First-principles data

Calculations on ordered GaP₀.₄Sb₀.₆ (I4̄m2, no. 119) with PET-MAD-S 1.6 (machine-learned potential) yield a cell volume V (20 atoms) of 504.1 Å³ and a volume per atom of 25.21 Å³.

With PBE+rVV10L, we obtain for PtAu (P-6m2) a conventional cell volume of 33.07 Å³ and a number of atoms in the cell of 2.

With r2SCAN+rVV10, we obtain for Sc3Sb2Te (Immm) a cell volume (12 atoms) of 301.9 Å³.

With r2SCAN+rVV10, we obtain for Cd(NO₃)Br (P2₁, no. 4) a unit cell volume (Z = 2) of 191.5 Å³ and a volume per atom of 15.96 Å³.

With MACE-MPA-0 (machine-learned potential), we obtain for Zr₃Ti₃GaBi₂ (P6̄2m, no. 189) a unit cell volume of 186.8 Å³ and a number of atoms in the cell of 9.

With r2SCAN+rVV10, we obtain for Ni₂CuAl₄ (I4/mmm, no. 139) a unit cell volume of 185.4 Å³ and a number of atoms in the cell of 14.

With PET-OMat-S (machine-learned potential), we obtain for LiRhNiGa (F4̄3m, no. 216) a conventional cell volume (16 atoms) of 197.6 Å³.

Calculations on CaSc2Ni3 (P4/mmm) with hybrid DFT (HSE06) yield a volume of the conventional unit cell of 103.0 Å³, a number of formula units Z of 1 and a volume per atom of 17.17 Å³.

With r2SCAN+rVV10, we obtain for Cs₂CuSbBr₆ (R3m, no. 160) a unit cell volume (hexagonal axes, Z = 3) of 1039 Å³ and a volume per atom of 34.64 Å³.

Calculations on vacancy-ordered double perovskite Rb₂WCl₆ with revPBE yield a unit cell volume of 1157 Å³, a number of formula units Z of 4 and a volume per atom of 32.15 Å³.

With DFT (r2SCAN), we obtain for HfAu₅ (C2/m, no. 12) a unit-cell volume of 216.4 Å³, a number of formula units Z of 2 and a volume per atom of 18.03 Å³.

Calculations on RbMgSbI6 (P312) with PET-OMAD-S (machine-learned potential) yield a volume of the conventional unit cell of 406.0 Å³ and a number of formula units Z of 1.

With DFT-PBEsol, we obtain for RbVCl₆ (C2/m, no. 12) (remark: doubtful) a unit cell volume (Z = 2) of 451.1 Å³.

Calculations on MnS2O7 (C2) with r2SCAN+rVV10 yield a unit-cell volume of 253.6 Å³ and a number of formula units Z of 2.

Calculations on BaAgSb (P6₃/mmc, no. 194) with hybrid DFT (HSE06) yield a conventional cell volume (Z = 2) of 191.7 Å³.

With r2SCAN+D3(BJ), we obtain for InGaPAs (Cm, no. 8) a volume of the unit cell of 381.3 Å³ and a number of atoms in the cell of 16.